DFT results

compound	symmetry	method	result
Mn₂O₅P	P1̄, #2	DFT-HSE06	calculated lowest direct bandgap 1.81 eV
KSb₃O₄Cl₂	Amm2, #38	DFT-r2SCAN	calculated lowest direct bandgap 2.69 eV; calculated band gap with SOC 2.38 eV
NpCa₂Li₃S₆	C2/m, #12	DFT-HSE06	calculated lowest direct bandgap 2.12 eV
Cu₃YO₃	P2/c, #13	DFT-r2SCAN	calculated lowest direct bandgap 1.25 eV